First-principles data

Crystal; Symmetry; Method; Result
V5Mn6Ga; Immm; r2SCAN; unit cell volume (Z = 2) 320.6 Å³
CdIn2GeSb2As2; Fmm2; SG4; unit-cell volume (Z = 4) 944.7 Å³
trigonal Si2CGe; P3m1, no. 156; r2SCAN; "cell volume (4 atoms) 60.85 Å³; volume per atom 15.21 Å³"
cubic Ca-Gd-Mg compound Ca3GdMg4; Im-3m, no. 229; PBE; "volume of the conventional unit cell 483.5 Å³; number of atoms in the cell 16"